First-principles data

At the r2SCAN+rVV10 level, CoTiMoS6 (Pm) shows a cell volume V (72 atoms) of 1228 Å³ and a volume per atom of 17.06 Å³.
According to r2SCAN+U, VZr2NaF11 (C2/m) has a unit cell volume (Z = 2) of 435.0 Å³.
At the r2SCAN+rVV10 level, ScCu3Se3 (R-3) shows a volume of the unit cell (hexagonal axes) of 762.7 Å³, a number of atoms in the cell of 42 and a volume per atom of 18.16 Å³.
According to DFT (r2SCAN), ZnRuNiTi (Pmmm) has a unit-cell volume (Z = 1) of 52.00 Å³.
At the r2SCAN+rVV10 level, AuCa8As5 (I-4) shows a unit cell volume of 707.3 Å³ and a number of atoms in the cell of 28.
At the DFT (PBEsol) level, NbTiCN (R3m) shows a unit cell volume (hexagonal axes) of 122.5 Å³ and a number of atoms in the cell of 12.
According to r2SCAN+rVV10, Bi2Sc3Te (C2/m) has a cell volume V of 631.2 Å³, a number of atoms in the cell of 24 and a volume per atom of 26.30 Å³.
According to DFT (PBEsol), Nb2Ti2C3N (R-3m) has a volume of the conventional unit cell (hexagonal axes, 24 atoms) of 248.0 Å³.
According to DFT (PBEsol), zinc-blende AlP (F-43m) has a unit cell volume of 163.5 Å³, a number of formula units Z of 4 and a volume per atom of 20.43 Å³.
At the DFT (r2SCAN) level, In2MgSe4 (R-3m) shows a unit cell volume (hexagonal axes) of 587.6 Å³, a number of atoms in the cell of 21 and a volume per atom of 27.98 Å³.
At the DFT (r2SCAN) level, Cu3Au (Pmm2) shows a unit-cell volume (4 atoms) of 52.82 Å³.
At the optB86b-vdW level, HfTe (P4/nmm) shows a conventional cell volume (Z = 2) of 97.08 Å³.
According to PET-OMAD-S (machine-learned potential), AgMg2Sr (Cmcm) has a volume of the unit cell of 417.4 Å³ and a number of formula units Z of 4.
At the DFT (r2SCAN) level, FeNi7B4 (Cmm2) shows a conventional cell volume of 206.9 Å³ and a number of atoms in the cell of 24.
According to Stillinger-Weber (force field), Zn3CdS4 (P3m1) has a unit-cell volume (8 atoms) of 167.7 Å³ and a volume per atom of 20.96 Å³.
At the PET-OMAD-S (machine-learned potential) level, MoLiC2 (R-3m) shows a cell volume V (hexagonal axes, 12 atoms) of 121.7 Å³.
According to r2SCAN+rVV10, SnEu2Cl6 (I4/mmm) has a cell volume (18 atoms) of 488.7 Å³.
At the MACE-MPA-0 (machine-learned potential) level, Li2TaNbO6 (C2/c) shows a cell volume of 505.9 Å³ and a number of formula units Z of 4.
At the DFT (PBE) level, BeCO3 (Ama2) shows a conventional cell volume of 213.6 Å³ and a number of atoms in the cell of 20.
At the PBEsol+D3(BJ) level, ZnMgO2 (P3m1) shows a cell volume of 46.73 Å³, a number of formula units Z of 1 and a volume per atom of 11.68 Å³.
At the optB86b-vdW level, Mn4Be3Si3O12S (P-43n) shows a unit cell volume of 564.0 Å³ and a number of atoms in the cell of 46.
According to DFT (PBE), Au3Co2Fe2 (I4mm) has a volume of the unit cell of 201.3 Å³, a number of formula units Z of 2 and a volume per atom of 14.38 Å³.
According to DFT (PBE), Sn2CoPdAg4 (Pm) (remark: doubtful: it relaxed to a cell whose proportions differ from the given one's by over 8%) has a conventional cell volume of 144.2 Å³, a number of formula units Z of 1 and a volume per atom of 18.02 Å³.
At the DFT (r2SCAN) level, TiNb2NiSi4 (Pm) shows a cell volume V (8 atoms) of 117.2 Å³ and a volume per atom of 14.65 Å³.
At the hybrid DFT (HSE06) level, Zn2HgCd3Te3Se3 (Cm) shows a volume of the unit cell (Z = 2) of 720.0 Å³ and a volume per atom of 30.00 Å³.
At the DFT (r2SCAN) level, Ca4LaY3Zn4 (Cm) shows a volume of the unit cell of 692.4 Å³, a number of atoms in the cell of 24 and a volume per atom of 28.85 Å³.
According to DFT (PBEsol), URu3B2 (P6/mmm) has a unit cell volume (Z = 1) of 75.51 Å³.
At the vdW-DF2 level, Cd3Pd (Pm-3m) shows a unit cell volume (Z = 1) of 84.64 Å³.
At the hybrid DFT (HSE06) level, GaZr6Sb2 (P-62m) shows a volume of the conventional unit cell of 196.2 Å³, a number of formula units Z of 1 and a volume per atom of 21.80 Å³.
At the r2SCAN+rVV10 level, SbSCl (Pnma) shows a unit-cell volume of 303.1 Å³ and a number of atoms in the cell of 12.
At the DFT (r2SCAN) level, Y3LuN2Bi2 (Imma) shows a unit-cell volume (32 atoms) of 739.0 Å³ and a volume per atom of 23.09 Å³.
According to DFT (LDA), SnF2 (Fm-3m) has a cell volume (12 atoms) of 186.1 Å³.